Calculated properties

Rb2HfSe3 [R-3] | r2SCAN+rVV10 | total magnetic moment: 0.00 μB per formula unit
Ru2P2Se [Pnma] | r2SCAN+rVV10 | total magnetic moment: 0.00 μB per formula unit
Ca2NiAsO6 [I4/m] | PBE+U (remark: another spin order may be lower) | total magnetic moment: 1.02 μB per formula unit
Ba16Co15GaO48 [P-1] | r2SCAN+U | total magnetic moment: 4.0 μB per formula unit